wadsleyite (Mg2SiO4) (space group Imma) was studied in r²SCAN, where its nearest neighbours (Si–O) equals 1.64 Å and its nearest neighbours (Mg–O) equals 2.02 Å.
the Ba-Ga compound BaGa (space group No. 166) was studied in r2SCAN+rVV10, where its resistivity times mean free path along worst axis equals 99.2 ×10⁻¹⁶ Ω m².
C$_{10}$H$_6$Cl$_3$NO$_2$S (space group No. 2) was studied in r2SCAN+rVV10, where its energy above hull equals 317 meV/atom, its cohesive energy equals 4.88 eV/atom and its density equals 1.84 g/cm³.
Ra$_2$SrPoO$_6$ (space group No. 148) was studied in r²SCAN, where its field gradient Vzz (Po) equals 0.169 ×10²¹ V/m², its field gradient's asymmetry (Po) equals 0.00, its field gradient Vzz (O) equals 10.4 ×10²¹ V/m², its field gradient's asymmetry (O) equals 0.06, its quadrupole coupling size (O) equals 6.46 MHz and its highest NQR line (O) equals 1.94 MHz.
Within r²SCAN, the La-Sc-In compound La$_3$ScIn$_2$ (space group No. 65) is found to have an electrons per atom (filled shells, La 5d) of 2.3, a band centre from the Fermi level (filled shells, La 5d) of -1.34 eV, an electrons per atom (filled shells, La 4f) of 0.1, a band centre from the Fermi level (filled shells, La 4f) of -0.72 eV, an electrons per atom (filled shells, Sc 3d) of 1.6 and a band centre from the Fermi level (filled shells, Sc 3d) of -0.75 eV.
P$_2$Se (space group No. 11) was studied in HSE06+D3(BJ), where its calculated smallest direct gap equals 0.901 eV and its hole mass (harmonic mean over directions) equals 0.364 m_e.
A F$_\text{S}$ center in thallium bismuth disulfide (TlBiS$_2$) (space group No. 166) (in the growth that favours it most) was studied in r2SCAN+rVV10 with HSE06 band edges, where its formation energy with Fermi level in mid gap equals 0.33 eV.
Within HSE, a Nb$_\text{Y}$ center in a-Y$_2$O$_3$ (mean over sites) (remark: this method missed its lab check; a learned potential made the glass) is found to have a vertical level above valence band (charge +2 to +1) of 4.89 eV, a vertical level below conduction band (charge +2 to +1) of 0.31 eV, a vertical level above valence band (charge +1 to +2) of 2.41 eV, a vertical level below conduction band (charge +1 to +2) of 2.78 eV, a vertical level above valence band (charge 0 to +1) of 3.00 eV and a vertical level below conduction band (charge 0 to +1) of 2.19 eV.
Mg2ZnCu2O5 (space group Imm2) was studied in HSE, where its volume equals 11.8 Å³/atom.
Within r²SCAN, Y$_6$CO$_3$N$_2$ (space group No. 12) is found to have an elastic constant (C46) of 6.3 GPa.
Within r2SCAN+rVV10, hafnium(II) chloride (HfCl$_2$) (space group No. 11) is found to have a cohesive energy with spin-orbit coupling of 4.78 eV/atom.
Within GGA-PBEsol, Ga2AlBN4 (space group Pm) is found to have a lowest optical phonon at the zone centre (negative if imaginary) of -118.1 cm⁻¹.
Mo$_2$Si$_4$O$_7$(PO$_4$)$_4$ (space group No. 2) was studied in r2SCAN+U, where its vibrational free energy (50 K) equals 99 meV/atom, its vibrational free energy (100 K) equals 98 meV/atom, its vibrational free energy (200 K) equals 91 meV/atom, its vibrational free energy (298 K) equals 77 meV/atom, its vibrational free energy (600 K) equals 7 meV/atom and its vibrational free energy (1000 K) equals -136 meV/atom.
C7H8N4S (space group P21) was studied in r2SCAN+rVV10, where its nearest neighbours (H–N) equals 1.03 Å, its nearest neighbours (C–H) equals 1.08 Å, its nearest neighbours (C–N) equals 1.31 Å, its nearest neighbours (C–C) equals 1.41 Å and its nearest neighbours (C–S) equals 1.68 Å.
Within r²SCAN, the La-Ni-Cu compound La$_2$NiCu (space group No. 38) is found to have a colour CIELAB (L*) of 80, a colour CIELAB (a*) of 2, a colour CIELAB (b*) of 3 and a colour CIELAB (C*) of 3.
calcium metatantalate (CaTa$_2$O$_6$) (space group No. 123) was studied in EV93, where its calculated smallest direct gap equals 3.059 eV.
Within r²SCAN, the Sc-Hf-Pt compound ScHf$_2$Pt$_2$ (space group No. 127) is found to have a permittivity at 633 nm (ε1) of -4.1 and a permittivity at 633 nm (ε2) of 20.
Within HSE, Gd$_4$Zr$_3$O$_{12}$ (gadolinium zirconium oxide) (space group No. 1) is found to have a calculated band gap of 5.73 eV.
Within r²SCAN, Mg$_2$AlVO$_6$ (magnesium aluminum vanadium oxide) (space group No. 146) is found to have an electron mass (in the ab plane) of 4.8 m_e and an electron mass (along c) of 31 m_e.
A Se$_\text{Si}$ center in thortveitite (scandium pyrosilicate) (1 in 8) was studied in HSE, where its calculated widest gap near the Fermi level equals 4.783 eV and its calculated gap between filled and empty levels equals 4.783 eV.
A (112) slab of Ca$_{15}$MgGe$_{16}$N$_{32}$ (space group No. 82) was studied in r²SCAN (remark: may be polar), where its surface energy equals 1.81 J/m2.
rhombohedral Sb(0001) deposited on MgCu2-type HfMo$_2$(100) was studied in r2SCAN+rVV10, where its work of separation equals 3.07 J/m², its shortest distance across equals 2.69 Å and its contact potential equals 0.81 eV.
Zr(PO$_4$)F (space group No. 15) (at 300 K) was studied in r²SCAN, where its lattice thermal conductivity (a) equals 6.8 W/(m K), its lattice thermal conductivity (b) equals 1.8 W/(m K) and its lattice thermal conductivity (c) equals 6.5 W/(m K).
Cd$_4$TeSe$_3$ (space group No. 215) was studied in PET-OMat-S (machine-learned potential), where its volume equals 31.5 Å³/atom.
Fe7Ir (space group Im-3m) was studied in PBEsol+DMFT at 600 K with a fixed double counting, paramagnetic, where its paramagnet's gap by DMFT equals 0.0 eV, its largest instantaneous local moment along one axis by DMFT equals 2.59 μB and its paramagnet's largest lasting local moment along one axis by DMFT equals 2.24 μB.
The 119Sn Mössbauer spectrum of CaMgInSn (space group Pmmm) was studied in r²SCAN, where its isomer shift against CaSnO3 or SnO2 (Sn) equals 2.15 mm/s, its quadrupole splitting (Sn) equals -1.46 mm/s, its field gradient Vzz (Sn) equals 15.8 ×10²¹ V/m² and its field gradient's asymmetry (Sn) equals 0.84.
Within HSE, CdSnSSe (space group No. 186) is found to have a calculated smallest direct gap of 0.925 eV and a median energy of the optical transitions of 4.308 eV.
Measurements on Mg3Cd (P63/mmc) find a Debye temperature of 290 K (calorimetric, low-temperature limit). D019 Mg$_3$Cd was studied in vdW-DF-cx, where its longitudinal speed of sound equals 4.43 km/s, its transverse speed of sound equals 2.44 km/s and its Debye temperature equals 291 K.
Mg$_3$Cr$_2$O$_7$ (magnesium chromium oxide) (space group No. 36) was studied in r2SCAN+U (remark: without scattering by spins), where its lattice thermal conductivity along a at 300 K by the Boltzmann equation in r2SCAN+U equals 4.73 W/(m K), its lattice thermal conductivity along b at 300 K by the Boltzmann equation in r2SCAN+U equals 5.54 W/(m K), its lattice thermal conductivity along c at 300 K by the Boltzmann equation in r2SCAN+U equals 5.46 W/(m K), its lattice thermal conductivity in its best direction at 300 K by the Boltzmann equation in r2SCAN+U equals 5.54 W/(m K) and its mean lattice thermal conductivity with one isotope of each element at 300 K by the Boltzmann equation in r2SCAN+U equals 5.27 W/(m K).
Within r2SCAN with HSE06 band edges, a V$_\text{O}$ center in silver cobaltite (AgCoO$_2$) (space group No. 194) (site 4e at 0 0 0.09, in the growth that favours it most) (remark: further charges may be stable) is found to have a formation energy with Fermi level in mid gap of 2.38 eV.
TmNiSb (space group F-43m) was studied in r²SCAN, where its isochoric specific heat at 298 K equals 0.205 J/(g K).
ZnPbP14 (space group Pnma) was studied in r2SCAN shifted to the HSE06 gap, where its refractive index at long wavelengths equals 3.12, its electronic permittivity equals 9.76, its refractive index at 589 nm equals 3.59, its birefringence at long wavelengths equals 0.249, its birefringence at 589 nm equals 0.345 and its onset of direct absorption at 1 per μm equals 2.25 eV.